Pd₂NaS₃ in P3̄m1 was studied in r²SCAN, where its cell volume equals 245.0 Å³, its number of formula units Z equals 2 and its volume per atom equals 20.42 Å³.
Within GGA-PBEsol, CuSr in Cmcm is found to have a cell volume of 215.9 Å³ and a number of atoms in the cell of 8.
Hg₂AgBSe₄ in I4̄ was studied in r2SCAN+rVV10, where its cell volume equals 379.7 Å³ and its number of atoms in the cell equals 16.
BiTiSr₂O₆ in Fm3̄m was studied in LAK, where its cell volume equals 571.9 Å³ and its number of formula units Z equals 4.
Within GFN1-xTB (tight binding), Ga2PAs in P3m1 is found to have a cell volume of 92.73 Å³, a number of formula units Z of 1 and a volume per atom of 23.18 Å³.
PtSi₂As₂ in Cc was studied in r2SCAN+rVV10, where its cell volume (Z = 8) equals 736.0 Å³.
Within r2SCAN+rVV10, Nb3B2 in P4/mbm is found to have a cell volume of 126.3 Å³ and a number of formula units Z of 2.
boron monophosphide in P6₃/mmc was studied in vdW-DF2, where its cell volume (Z = 2) equals 71.05 Å³ and its volume per atom equals 17.76 Å³.
Within r²SCAN, Ta3V2Ir5Ge5 in I-4m2 is found to have a cell volume (30 atoms) of 516.9 Å³.
Within GGA-PBEsol, Ga₃AlP₂Bi₂ in P3m1 is found to have a cell volume of 203.7 Å³ and a number of formula units Z of 1.
SiGe in P6₃/mmc was studied in GGA-PBEsol, where its cell volume equals 70.29 Å³ and its number of formula units Z equals 2.
yttrium sesquioxide in R3̄c was studied in GGA-PBEsol, where its cell volume (hexagonal axes, Z = 6) equals 428.2 Å³ and its volume per atom equals 14.27 Å³.
Within HSE06+D3(BJ), monoclinic benzene (C₆H₆) in P2₁/c is found to have a cell volume of 226.5 Å³, a number of formula units Z of 2 and a volume per atom of 9.437 Å³.
Ni₅AgCo₂ in P2 was studied in EAM (force field), where its cell volume (8 atoms) equals 95.20 Å³.
W₂TiTa in Pm3̄m was studied in GGA-PBEsol, where its cell volume (16 atoms) equals 257.0 Å³.
ordered PtGe₀.₅Si₀.₅ in Pmn2₁ was studied in GGA-PBE, where its cell volume equals 128.9 Å³ and its number of atoms in the cell equals 8.